Calculated properties

Q: What does r²SCAN give for rhombohedral As2Ga5P2Sb (space group R3m, #160) (pressurized to 3 GPa)?
A: The softest optical mode frequency at q = 0 (negative if unstable) is 39.99 cm-1.

Q: What does r²SCAN give for orthorhombic Pd4SnZr (space group Cmmm, #65)?
A: The mean atoms-in-molecules (AIM) charge on Zr is 1.75 e, the mean atoms-in-molecules (AIM) charge on Pd is -0.59 e and the mean atoms-in-molecules (AIM) charge on Sn is 0.60 e.

Q: What does r2SCAN+rVV10 give for orthorhombic Ba7PSe5 (space group Cmcm, #63)?
A: The net magnetic moment μ is 0.00 μB per atom.

Q: What does r²SCAN give for monoclinic LaSi2Zn3 (space group C2/m, #12)?
A: The resistivity × MFP, worst axis is 28.1 ×10⁻¹⁶ Ω m².